Simulation summary

[r²SCAN] Cr3Te2S2 in C2/m: volume of the conventional unit cell = 301.7 Å³, number of formula units Z = 2, volume per atom = 21.55 Å³